Simulation summary

ZnMnF$_6$ [R$\bar{3}$] by r2SCAN => magnetic moment 3.00 μB per formula unit
MgHf$_3$O [Cmcm] by r2SCAN => total spin moment 0.00 μB per formula unit